Au1 Bi8 O48 Sc7 Sr16 in P1̄, no. 2 was studied in r2SCANh, where its total magnetic moment equals 0.00 μB per formula unit.
AgSbS2 in Fdd2 was studied in r2SCAN+rVV10, where its total spin moment equals 0.00 μB per formula unit.
Mo1 Te4 V1 in P6̄m2, no. 187 was studied in DFT (PBEsol), where its total spin moment equals 0.90 μB per formula unit.
Cu1 Hf1 La3 S7 in P6₃, no. 173 was studied in DFT (r2SCAN) (remark: the magnetic order is undecided), where its net moment equals 0.10 μB per formula unit.
Mo2 Re1 Te8 Ti1 in Pmm2, no. 25 was studied in DFT (PBEsol), where its magnetic moment per formula unit equals 0.00 μB.
MnAt2 in C2/m was studied in DFT (LDA), where its net magnetic moment equals 0.00 μB/formula unit.
Within PBEsol+SOC, Ge1 Ti1 V1 in P6̄2m, no. 189 is found to have a net moment per formula unit of 0.70 μB.
Co1 Ti2 in I4/mmm, no. 139 was studied in hybrid DFT (HSE06), where its magnetic moment equals 0.51 μB per formula unit.
Ca1 Gd2 Te4 in I4̄2d, no. 122 was studied in DFT (r2SCAN), where its total spin moment equals 0.00 μB per formula unit.
NaBaHTe in P-6m2 was studied in r2SCAN+rVV10, where its total magnetic moment equals 0.00 μB/formula unit.
Within DFT (r2SCAN), Cd1 Li2 Sn1 in F4̄3m, no. 216 is found to have a magnetic moment of 0.00 μB/formula unit.
Within DFT (r2SCAN), SiH₃F₃·H₂O in P2₁, no. 4 is found to have a magnetic moment of 0.00 μB per formula unit.
Ca2BeN2 in I4/mmm was studied in DFT (r2SCAN), where its total spin moment equals 0.00 μB per formula unit.
Within hybrid DFT (HSE06), Ba2 O3 Pt1 in Immm, no. 71 is found to have a total magnetic moment per formula unit of 0.00 μB.
Within DFT (r2SCAN), C2 Cd2 Co3 Ni3 in P4mm, no. 99 (remark: another spin order may be lower) is found to have a total magnetic moment per formula unit of 4.42 μB.
In1 Li1 Mg1 in P6₃/mmc, no. 194 was studied in DFT (r2SCAN), where its net moment per formula unit equals 0.00 μB.
Na3BP2 in P21/c was studied in DFT (r2SCAN), where its magnetic moment equals 0.00 μB/formula unit.
Fe2 Ni9 Pb1 in P4/mmm, no. 123 was studied in PBEsol+SOC (remark: another spin order may be lower), where its total magnetic moment per formula unit equals 10.19 μB.
Cs2Hf7O15 in C2/m was studied in DFT (r2SCAN), where its total spin moment equals 0.00 μB per formula unit.
B2 Eu2 Mo1 in Pnma, no. 62 was studied in PBE+U (remark: another spin order may be lower), where its net magnetic moment equals 14.23 μB per formula unit.
B4 Fe4 Pd1 Pt1 in P4/m, no. 83 was studied in hybrid DFT (HSE06) (remark: another spin order may be lower), where its net magnetic moment equals 12.40 μB/formula unit.
Within DFT (r2SCAN), Cu2 F2 O1 in Fddd, no. 70 is found to have a total spin moment of 0.00 μB/formula unit.
Within r2SCAN+rVV10, LaNiSi in P4/nmm is found to have a net moment per formula unit of 0.00 μB.
Ba2 Sn1 in Pnma, no. 62 was studied in r2SCAN+rVV10, where its total magnetic moment per formula unit equals 0.00 μB.